DFT results

B-O5Ta2, substitutional Au impurity at the Ta site (AuTa) by r2SCAN with HSE06 band edges => zero-phonon energy for electron capture at a centre of charge -1 2.40 eV, dFC (electron capture, initial charge state -1) 1.10 eV, average vibrational quantum for electron capture by a centre of charge -1 70 meV, lower bound on the electron–phonon coupling strength (Huang–Rhys S) for electron capture at defect charge -1 15.6, classical barrier for nonradiative electron capture in the -1 charge state 0.38 eV, emission maximum assuming radiative electron capture by a center of charge -1 1.30 eV
La8Ga7MoO24 (P-1) by DFT-HSE06 => theoretical electronic band gap 3.06 eV